Computed values

Calculations on dilute C_Si in GeSi7Ti4 in I2_12_12_1, no. 24 with r2SCAN yield an E_sol at the solubility limit of 3.64 eV and a solute misfit volume of -5.7 Å³ per solute atom.
Calculations on Y at infinite dilution in Al3Hf5N in P6_3/mcm, no. 193 with r2SCAN (remark: it replaces Hf) yield an E_sol at the solubility limit of 0.66 eV and a solute misfit volume of 8.6 Å³ per solute atom.
Calculations on a dilute Al solute in D024 ZrPd3 in P63/mmc with r2SCAN (remark: it replaces Zr) yield an E_sol at the solubility limit of -0.15 eV and a solute misfit volume of -6.0 Å³ per solute atom.
With r2SCAN, we obtain for S at infinite dilution in Co2Ge in Pnma, no. 62 (remark: it replaces Ge) an E_sol at the solubility limit of 1.04 eV and a solute misfit volume of -0.5 Å³ per solute atom.
Calculations on Ru at infinite dilution in Cu4Sn2Sr in I4/mcm, no. 140 with r2SCAN (remark: it replaces Cu) yield an E_sol at the solubility limit of 0.50 eV and a solute misfit volume of 3.0 Å³ per solute atom.
With r2SCAN, we obtain for Au at infinite dilution in beta-Mn-type Al2CMo3 (remark: it replaces Al) an E_sol at the solubility limit of -0.06 eV and a solute misfit volume of 2.3 Å³ per solute atom.
Calculations on Bi at infinite dilution in delta-Sb2Te with r²SCAN+rVV10 (remark: it replaces Sb) yield an E_sol at the solubility limit of 0.07 eV and a solute misfit volume of 3.9 Å³ per solute atom.
With r2SCAN, we obtain for a dilute B solute on C's site in Ta2GaC MAX phase in P63/mmc an E_sol at the solubility limit of 0.12 eV and a solute misfit volume of 4.2 Å³ per solute atom.
With r2SCAN, we obtain for Mn at infinite dilution in As2Ni4Y in P4_2/mnm, no. 136 (remark: it replaces Ni) an E_sol at the solubility limit of 0.69 eV, a solute misfit volume of 5.0 Å³ per solute atom and a μ_solute of 3.5 μ_B.
Calculations on Ga at infinite dilution in orthorhombic Ge2Mo with r2SCAN (remark: it replaces Ge) yield an E_sol at the solubility limit of 0.18 eV and a solute misfit volume of 0.0 Å³ per solute atom.
Calculations on Sn at infinite dilution in AlFe in P4/mmm, no. 123 with r2SCAN (remark: it replaces Al) yield an E_sol at the solubility limit of 1.15 eV and a solute misfit volume of 9.1 Å³ per solute atom.
Calculations on As at infinite dilution in AlCoMn2 in F-43m, no. 216 with r2SCAN (remark: it replaces Al) yield an E_sol at the solubility limit of 1.21 eV, a solute misfit volume of 0.4 Å³ per solute atom and a μ_solute of 0.1 μ_B.
With r2SCAN, we obtain for Bi at infinite dilution in Al9Co2 in P2_1/c, no. 14 (remark: it replaces Al) an E_sol at the solubility limit of 1.71 eV and a solute misfit volume of 12.4 Å³ per solute atom.
With r2SCAN, we obtain for a dilute vanadium-for-Nb substitution in rock salt CNb in Fm-3m, no. 225 an E_sol at the solubility limit of 0.47 eV, a solute misfit volume of -2.9 Å³ per solute atom and a μ_solute of 1.0 μ_B.
With r2SCAN, we obtain for Mn at infinite dilution in Al7Cu16Tm6 in Fm-3m, no. 225 (remark: it replaces Cu; 4f moments left out) an E_sol at the solubility limit of 0.21 eV, a solute misfit volume of 3.4 Å³ per solute atom and a μ_solute of 3.7 μ_B.
Calculations on a dilute Si solute in Ba2ZrRuO6 in Fm-3m with r2SCAN (remark: it replaces Ru) yield an E_sol at the solubility limit of 1.73 eV and a solute misfit volume of -10.9 Å³ per solute atom.
Calculations on a dilute Ru solute in alpha-MoSi2 in I4/mmm with r2SCAN (remark: it replaces Mo) yield an E_sol at the solubility limit of 0.95 eV and a solute misfit volume of -2.1 Å³ per solute atom.
Calculations on Si at infinite dilution in S2Sc4Se in R-3m, no. 166 with r2SCAN (remark: it replaces Se) yield an E_sol at the solubility limit of 0.30 eV and a solute misfit volume of 0.3 Å³ per solute atom.
Calculations on a dilute Ir solute in V2B3 in Cmcm with r2SCAN (remark: it replaces V) yield an E_sol at the solubility limit of 0.69 eV and a solute misfit volume of 2.2 Å³ per solute atom.
Calculations on Au at infinite dilution in GeLiTb in P-62m, no. 189 with r2SCAN (remark: it replaces Ge) yield an E_sol at the solubility limit of -0.22 eV and a solute misfit volume of 3.1 Å³ per solute atom.
Calculations on Ag at infinite dilution in KSbO3-type Ir3La3O11 with r2SCAN (remark: it replaces La) yield an E_sol at the solubility limit of 1.64 eV and a solute misfit volume of -3.6 Å³ per solute atom.